Crystal	Symmetry	Method	Lowest optical phonon at the zone centre (negative if imaginary) [cm⁻¹]	Mean linear thermal expansion coefficient at 300 K [10⁻⁶/K]	Mean Grüneisen parameter at 300 K	Heat capacity at constant pressure at 300 K [J/(mol K)]	Entropy at 298.15 K [J/(mol K)]
NbRh2Al	P4/mmm, #123	PBEsol	135.4	8.042	2.062	94.24	116.60